DFT results

We ran r2SCAN on Sr2Pd3InGe4 (P-4m2) and found that its imaginary part of the interband dielectric function at 3 eV is 8.7 and its imaginary part of the interband dielectric function at 5 eV is 7.2.
We ran r2SCAN on Ir2Zn5 (C2/c) and found that its imaginary part of the interband dielectric function at 3 eV is 11 and its imaginary part of the interband dielectric function at 5 eV is 11.
When Y3AsTe2 (C2/m) is calculated with r2SCAN+rVV10, the imaginary part of the interband dielectric function at 0.5 eV is 16, the imaginary part of the interband dielectric function at 0.75 eV is 12, the imaginary part of the interband dielectric function at 1 eV is 12, the imaginary part of the interband dielectric function at 1.25 eV is 11, the imaginary part of the interband dielectric function at 1.5 eV is 5.3 and the imaginary part of the interband dielectric function at 2 eV is 3.0.
When SrSnSi (C2/m) is calculated with r2SCAN, the imaginary part of the interband dielectric function at 3 eV is 15 and the imaginary part of the interband dielectric function at 5 eV is 6.5.
We ran r2SCAN on YGa5Al (P4/mmm) and found that its imaginary part of the interband dielectric function at 0.5 eV is 59, its imaginary part of the interband dielectric function at 0.75 eV is 59, its imaginary part of the interband dielectric function at 1 eV is 62, its imaginary part of the interband dielectric function at 1.25 eV is 69, its imaginary part of the interband dielectric function at 1.5 eV is 59 and its imaginary part of the interband dielectric function at 2 eV is 40.
We ran r2SCAN on HfTaZn4 (F-43m) and found that its imaginary part of the interband dielectric function at 0.5 eV is 72, its imaginary part of the interband dielectric function at 0.75 eV is 50, its imaginary part of the interband dielectric function at 1 eV is 43, its imaginary part of the interband dielectric function at 1.25 eV is 30, its imaginary part of the interband dielectric function at 1.5 eV is 26 and its imaginary part of the interband dielectric function at 2 eV is 17.
When ZrSiP2 (Pm) is calculated with r2SCAN, the imaginary part of the interband dielectric function at 0.5 eV is 18, the imaginary part of the interband dielectric function at 0.75 eV is 16, the imaginary part of the interband dielectric function at 1 eV is 15, the imaginary part of the interband dielectric function at 1.25 eV is 16, the imaginary part of the interband dielectric function at 1.5 eV is 20 and the imaginary part of the interband dielectric function at 2 eV is 12.
We ran r2SCAN on PuNi3-type NdIr3 and found that its imaginary part of the interband dielectric function at 0.5 eV is 103, its imaginary part of the interband dielectric function at 0.75 eV is 64, its imaginary part of the interband dielectric function at 1 eV is 52, its imaginary part of the interband dielectric function at 1.25 eV is 48, its imaginary part of the interband dielectric function at 1.5 eV is 45 and its imaginary part of the interband dielectric function at 2 eV is 29.
We ran r2SCAN+rVV10 on La8As3PSe4 (R-3m) and found that its imaginary part of the interband dielectric function at 0.5 eV is 3.4, its imaginary part of the interband dielectric function at 0.75 eV is 1.5, its imaginary part of the interband dielectric function at 1 eV is 0.62, its imaginary part of the interband dielectric function at 1.25 eV is 0.34, its imaginary part of the interband dielectric function at 1.5 eV is 0.28 and its imaginary part of the interband dielectric function at 2 eV is 0.95.
We ran r2SCAN on TbPtGe2 (Immm) and found that its imaginary part of the interband dielectric function at 0.5 eV is 33, its imaginary part of the interband dielectric function at 0.75 eV is 29, its imaginary part of the interband dielectric function at 1 eV is 20, its imaginary part of the interband dielectric function at 1.25 eV is 16, its imaginary part of the interband dielectric function at 1.5 eV is 19 and its imaginary part of the interband dielectric function at 2 eV is 19.
We ran r2SCAN on Y3Ir2PtZn3 (P-62m) and found that its imaginary part of the interband dielectric function at 3 eV is 17 and its imaginary part of the interband dielectric function at 5 eV is 6.7.
When ZrVPd6 (P4/mmm) is calculated with r2SCAN, the imaginary part of the interband dielectric function at 3 eV is 19 and the imaginary part of the interband dielectric function at 5 eV is 6.9.
We ran r2SCAN on Cu2ZnMnS4 (I-42m) and found that its imaginary part of the interband dielectric function at 3 eV is 3.9 and its imaginary part of the interband dielectric function at 5 eV is 3.0.
We ran r2SCAN on SrPdAuZn (R3m) and found that its imaginary part of the interband dielectric function at 0.5 eV is 74, its imaginary part of the interband dielectric function at 0.75 eV is 53, its imaginary part of the interband dielectric function at 1 eV is 41, its imaginary part of the interband dielectric function at 1.25 eV is 24, its imaginary part of the interband dielectric function at 1.5 eV is 11 and its imaginary part of the interband dielectric function at 2 eV is 5.7.
When Ba3Mg4Si4 (Immm) is calculated with r2SCAN, the imaginary part of the interband dielectric function at 3 eV is 20 and the imaginary part of the interband dielectric function at 5 eV is 5.8.
We ran r2SCAN on MoSi2-type HfPd2 and found that its imaginary part of the interband dielectric function at 3 eV is 13 and its imaginary part of the interband dielectric function at 5 eV is 14.